{"formula": "CaCo₂", "sg": "Fd-3m, cubic", "xc": "r²SCAN", "net spin moment [μB per atom]": 0.94}
{"formula": "HfSSe", "case": "two-dimensional (2D) nanosheet, two layers, turned 180°, Se over S", "xc": "PBE0@PBE", "remark": "doubtful", "E_vac − E_CBM [eV]": 4.34}
{"formula": "LaCuS2", "sg": "Pnma", "xc": "r²SCAN", "S 3p-band center vs. VBM (occupied states) [eV]": -2.88}
{"formula": "C₅H₆ClN₃O", "sg": "Pnma, orthorhombic", "xc": "r2SCAN+rVV10 shifted to the HSE06 gap", "long-wavelength refractive index": 1.68, "electronic contribution to the dielectric constant": 2.84, "n(589 nm)": 1.71, "optical birefringence (λ → ∞)": 0.313, "optical anisotropy Δn (589 nm)": 0.338, "V_d": 38}